formula, space group, system, theory, non-dissociative N2 adsorption energy with the RPBE functional [eV]
Ba32Ga12O, P1, (001) surface, RPBE, -1.09